ZnGaAlSe4 in I-4 | r²SCAN | modulus of rigidity (G): 27.3 GPa | tensile modulus: 68.1 GPa | Poisson's ratio (μ): 0.24 | crystallographic density D_x: 4.68 g/cc | K: 44.3 GPa | universal anisotropy factor A_U: 0.84
Li2AgAsSe4 in No. 82 | r2SCAN+rVV10 | V_zz(Ag): -1.22 ×10²¹ V/m² | quadrupole asymmetry parameter for silver: 0.00 | V_zz(As): 0.68 ×10²¹ V/m² | quadrupole asymmetry parameter for arsenic: 0.00 | magnitude of C_Q(As): 5.08 MHz | highest As NQR frequency: 2.54 MHz